- γ-Ni: r²SCAN modulus of rigidity (G) 110 GPa, Young's modulus E 283 GPa [lab value: shear modulus = 79.3 GPa (polycrystal), Young's modulus = 210 GPa (approximate)]
- Ni₂PdPtGe₂ (space group No. 99): r²SCAN modulus of rigidity (G) 52.8 GPa, Young's modulus E 145 GPa, Poisson ratio 0.37, crystal density 11.5 g/cc, bulk modulus B 189 GPa, Ranganathan–Ostoja-Starzewski anisotropy index 0.50
- BaRhGa (space group P4/nmm): r2SCAN+rVV10 modulus of rigidity (G) 18.8 GPa, Young's modulus E 47.0 GPa, Poisson ratio 0.25, crystal density 6.52 g/cc, bulk modulus B 22.3 GPa, Ranganathan–Ostoja-Starzewski anisotropy index 3.4
- Ba₂Ir₂Sn₂N (space group No. 12): r²SCAN modulus of rigidity (G) 24.1 GPa, Young's modulus E 63.4 GPa, Poisson ratio 0.31, crystal density 8.38 g/cc, bulk modulus B 54.3 GPa, Ranganathan–Ostoja-Starzewski anisotropy index 0.45
- CaAu₂Bi (space group No. 225): r²SCAN modulus of rigidity (G) 10.4 GPa, Young's modulus E 29.9 GPa, Poisson ratio 0.43, crystal density 11.6 g/cc, bulk modulus B 71.7 GPa, Ranganathan–Ostoja-Starzewski anisotropy index 8.9
- La2Fe2Si2B (space group C2/m): r²SCAN modulus of rigidity (G) 47.1 GPa, Young's modulus E 117 GPa, Poisson ratio 0.24, crystal density 5.82 g/cc, bulk modulus B 69.8 GPa, Ranganathan–Ostoja-Starzewski anisotropy index 1.4
- ScHf2TiN4 (space group P2/m): r²SCAN modulus of rigidity (G) 181 GPa, Young's modulus E 434 GPa, Poisson ratio 0.20, crystal density 9.50 g/cc, bulk modulus B 239 GPa, Ranganathan–Ostoja-Starzewski anisotropy index 0.07
- LaY₂Pd₂Al₇ (space group No. 166): r²SCAN modulus of rigidity (G) 64.4 GPa, Young's modulus E 158 GPa, Poisson ratio 0.23, crystal density 5.13 g/cc, bulk modulus B 96.3 GPa, Ranganathan–Ostoja-Starzewski anisotropy index 0.03
- B₂AsP (space group No. 115): r2SCAN+rVV10 modulus of rigidity (G) 154 GPa, Young's modulus E 349 GPa
- ScTaGe (space group No. 129): r²SCAN modulus of rigidity (G) 53 GPa, Young's modulus E 139 GPa
- TiSeCl (space group No. 62): r2SCAN+D4 modulus of rigidity (G) 17 GPa, Young's modulus E 43 GPa
- CuTi₄S₈ (space group No. 216): r²SCAN modulus of rigidity (G) 36.4 GPa, Young's modulus E 94.0 GPa, Poisson ratio 0.29, crystal density 3.48 g/cc, bulk modulus B 74.9 GPa, Ranganathan–Ostoja-Starzewski anisotropy index 0.24
- Sb2Po2Te (space group R-3m): r2SCAN+rVV10 modulus of rigidity (G) 21 GPa, Young's modulus E 53 GPa
- Sc4TiN4 (space group I4/m): r²SCAN modulus of rigidity (G) 124 GPa, Young's modulus E 301 GPa
- BiMnTeO₆ (space group No. 14): r2SCAN+U modulus of rigidity (G) 56 GPa, Young's modulus E 144 GPa
- MnSnO₄ (space group No. 65): r2SCAN+U modulus of rigidity (G) 110 GPa, Young's modulus E 283 GPa, Poisson ratio 0.29, crystal density 6.15 g/cc, bulk modulus B 218 GPa, Ranganathan–Ostoja-Starzewski anisotropy index 2.0
- TiNbB₃ (space group No. 63): r²SCAN modulus of rigidity (G) 235 GPa, Young's modulus E 546 GPa, Poisson ratio 0.16, crystal density 5.93 g/cc, bulk modulus B 266 GPa, Ranganathan–Ostoja-Starzewski anisotropy index 0.08
- Mg₂MnNi₃ (space group No. 166): r²SCAN modulus of rigidity (G) 62 GPa, Young's modulus E 157 GPa
- Cd7ZnTe8 (space group F-43m): r2SCAN+rVV10 modulus of rigidity (G) 15 GPa, Young's modulus E 39 GPa
- NiAlS₂ (space group No. 24): r²SCAN modulus of rigidity (G) 36.1 GPa, Young's modulus E 95.6 GPa, Poisson ratio 0.33, crystal density 3.50 g/cc, bulk modulus B 91.0 GPa, Ranganathan–Ostoja-Starzewski anisotropy index 0.63
- Co₂MnO₅(OH) (space group No. 8): r²SCAN modulus of rigidity (G) 103 GPa, Young's modulus E 262 GPa
- MgCd₂P₂ (space group No. 164): r2SCAN+rVV10 modulus of rigidity (G) 26 GPa, Young's modulus E 68 GPa
- Y3Mg3Rh2Ga (space group P-62m): r²SCAN modulus of rigidity (G) 24.6 GPa, Young's modulus E 66.5 GPa, Poisson ratio 0.35, crystal density 5.36 g/cc, bulk modulus B 75.6 GPa, Ranganathan–Ostoja-Starzewski anisotropy index 1.7
- BaSr₂Pd (space group No. 63): r2SCAN+rVV10 modulus of rigidity (G) 8.5 GPa, Young's modulus E 22.0 GPa, Poisson ratio 0.29, crystal density 4.27 g/cc, bulk modulus B 16.7 GPa, Ranganathan–Ostoja-Starzewski anisotropy index 0.66
- Hf₄NbN₅ (space group No. 87): r²SCAN modulus of rigidity (G) 161 GPa, Young's modulus E 406 GPa
- Ba₄Pt₂Ga₃ (space group No. 12): r²SCAN modulus of rigidity (G) 15.1 GPa, Young's modulus E 39.3 GPa, Poisson ratio 0.31, crystal density 7.04 g/cc, bulk modulus B 32.8 GPa, Ranganathan–Ostoja-Starzewski anisotropy index 0.78
- Ti₆Ga₂H (space group No. 164): r²SCAN modulus of rigidity (G) 48 GPa, Young's modulus E 128 GPa
- CoNi₆Ga (space group No. 123): r²SCAN modulus of rigidity (G) 99.9 GPa, Young's modulus E 258 GPa, Poisson ratio 0.29, crystal density 9.19 g/cc, bulk modulus B 209 GPa, Ranganathan–Ostoja-Starzewski anisotropy index 0.89
- C12H8N4O14Pr2 (space group C2/c): r2SCAN+rVV10 modulus of rigidity (G) 13.6 GPa, Young's modulus E 34.9 GPa, Poisson ratio 0.29, crystal density 2.54 g/cc, bulk modulus B 23.7 GPa, Ranganathan–Ostoja-Starzewski anisotropy index 3.9
- VMn₅Si₂ (space group No. 166): r²SCAN modulus of rigidity (G) 129 GPa, Young's modulus E 325 GPa, Poisson ratio 0.26, crystal density 7.09 g/cc, bulk modulus B 228 GPa, Ranganathan–Ostoja-Starzewski anisotropy index 0.47
- SrV₄O₁₀ (space group No. 8): r2SCAN+U modulus of rigidity (G) 48.6 GPa, Young's modulus E 125 GPa, Poisson ratio 0.29, crystal density 3.90 g/cc, bulk modulus B 90.3 GPa, Ranganathan–Ostoja-Starzewski anisotropy index 0.75
- La₄AsP₃ (space group No. 65): r2SCAN+rVV10 modulus of rigidity (G) 47.6 GPa, Young's modulus E 118 GPa, Poisson ratio 0.24, crystal density 5.34 g/cc, bulk modulus B 76.5 GPa, Ranganathan–Ostoja-Starzewski anisotropy index 0.66